According to r2SCAN meta-GGA, Ti$_6$CP$_2$ (space group P$\bar{6}$2m) has an energy above the convex hull of 75 meV per atom, a cohesive energy (E$_{coh}$) of 5.70 eV atom⁻¹, a DOS at the Fermi level of 0.42 per eV per atom, a band value of the electronic specific heat coefficient of 8.82 mJ/(mol K²) and a volumetric mass density of 4.93 g/cm³.
At the PBEsol+DMFT at 600 K with a fixed double counting level, GaInCr$_4$C$_2$ (space group P$\bar{6}$m2) (double counting: fixed, bands: pbesol, kelvin: 600) shows a smaller of the magnetic-ion shares of the valence and conduction band edge states in DMFT, taken as 0 when no gap exists or a wide band sets it of 0.00 % and an electronic heat capacity coefficient by DMFT of 38.4 mJ/(mol K²).
At the PBEsol+DMFT level, Ir$_4$Ag$_2$Ni (space group Cm) shows a Sommerfeld coefficient of 21.427 mJ/(mol K²).
At the r2SCAN+rVV10 level, amorphous Si60La24Al16 oxide (remark: a learned potential made the glass) shows a vibrational entropy at 300 K of 2.03 k_B per atom and a ZPVE of 90.9 meV per atom.
According to r2SCAN+rVV10, In$_{0.43}$Ga$_{0.37}$Al$_{0.13}$Zn$_{0.07}$O$_x$ glass (remark: a learned potential made the glass) has a vibrational entropy at 300 K of 2.43 k_B per atom and a ZPVE of 68.1 meV per atom.
According to r2SCAN meta-GGA, tetragonal strontium yttrium boride SrYB12 (space group P4/mmm, #123) has an energy above the convex hull of 0.0 meV per atom, a cohesive energy (E$_{coh}$) of 6.23 eV atom⁻¹, a DOS at the Fermi level of 0.07 per eV per atom, a band value of the electronic specific heat coefficient of 2.2 mJ/(mol K²) and a volumetric mass density of 3.60 g/cm³.
At the PET-MAD, anharmonic (SCPH), at 300 K, on a structure that the potential relaxed and DFT didn't level, In$_2$CsSbAs (space group Pmmn) (temperature: 300) shows a MLIP-based SCPH volume V at T = 300 K of 35.55 Å^3/atom and a lattice vibrational entropy at T = 300 K (SCPH, ML force field) of 253.5 J/(mol K).
According to r2SCAN meta-GGA, Tl$_2$Mg(SeO$_4$)$_2$·6H$_2$O (space group P2$_1$/c) has a C$_V$,m at 50 K of 127 J/(mol K), a C$_V$,m at 100 K of 220 J/(mol K), a C$_V$,m at 200 K of 350 J/(mol K), a C$_V$,m at 298 K of 440 J/(mol K), a C$_V$,m at 600 K of 577 J/(mol K) and a C$_V$,m at 1000 K of 648 J/(mol K).